{"compound": "Zr6RuTe2", "space_group": "P31m", "method": "PBEsol+DMFT", "largest lasting moment of a d shell in the paramagnet [μB]": 0.000, "largest instantaneous moment of a d shell [μB]": 1.517}
{"compound": "Mn2NbS4", "space_group": "C2/m, no. 12", "method": "PBEsol+DMFT", "largest lasting moment of a d shell in the paramagnet [μB]": 2.720, "largest instantaneous moment of a d shell [μB]": 3.102}
{"compound": "BaCaMnTe3", "space_group": "Cmcm, no. 63", "system": "substitutional Sb impurity at the Te site (Sb_{Te}) (6-fold site), on 1 of 18 sublattice sites", "method": "PBEsol+DMFT", "remark": "not the ground state", "largest lasting moment of a d shell in the paramagnet [μB]": 4.777, "largest instantaneous moment of a d shell [μB]": 4.801}
{"compound": "Ta2MoWN4", "space_group": "Amm2", "method": "PBEsol+DMFT", "largest lasting moment of a d shell in the paramagnet [μB]": 0.125, "largest instantaneous moment of a d shell [μB]": 1.692, "mass enhancement of the quasiparticles": 1.054}
{"compound": "RhBiS2", "space_group": "R-3m", "system": "Mn substituting for Rh, 14.3% Mn", "method": "PBEsol+DMFT", "largest lasting moment of a d shell in the paramagnet [μB]": 4.021, "largest instantaneous moment of a d shell [μB]": 4.133}
{"compound": "K2AgVCl6", "space_group": "P-3m1", "system": "(10-10) surface, 11.9 Å film", "method": "PBEsol+DMFT", "largest lasting moment of a d shell in the paramagnet [μB]": 2.029, "largest instantaneous moment of a d shell [μB]": 2.244}
{"compound": "RuNi6Zn", "space_group": "P4/mmm, no. 123", "system": "neutral Ru vacancy (V_{Ru}), supercell of 32 atoms", "method": "PBEsol+DMFT", "largest lasting moment of a d shell in the paramagnet [μB]": 0.443, "largest instantaneous moment of a d shell [μB]": 1.582}
{"compound": "Y3Co3Sn", "space_group": "Cmcm", "method": "PBEsol+DMFT", "largest lasting moment of a d shell in the paramagnet [μB]": 0.380, "largest instantaneous moment of a d shell [μB]": 1.495, "mass enhancement of the quasiparticles": 1.469}
{"compound": "CoCu2Al4", "space_group": "R-3m", "system": "neutral Co vacancy, 28-atom cell", "method": "PBEsol+DMFT", "largest lasting moment of a d shell in the paramagnet [μB]": 0.389, "largest instantaneous moment of a d shell [μB]": 1.370}
{"compound": "Rh5Co8Ni3", "space_group": "P3m1, no. 156", "system": "substitutional Fe impurity at the Co site (Fe_{Co}) (site 4 of 8), Fe doping level: 12.5%", "method": "PBEsol+DMFT", "largest lasting moment of a d shell in the paramagnet [μB]": 2.135, "largest instantaneous moment of a d shell [μB]": 2.568}
{"compound": "NiVO4", "space_group": "Imma, no. 74", "system": "under biaxial strain of +2.4% in the (001) plane", "method": "PBEsol+DMFT", "largest lasting moment of a d shell in the paramagnet [μB]": 0.917, "largest instantaneous moment of a d shell [μB]": 1.425, "mass enhancement of the quasiparticles": 3.787}
{"compound": "VTiS3Se", "space_group": "P3m1", "method": "PBEsol+DMFT", "largest lasting moment of a d shell in the paramagnet [μB]": 0.706, "largest instantaneous moment of a d shell [μB]": 1.927, "mass enhancement of the quasiparticles": 1.655}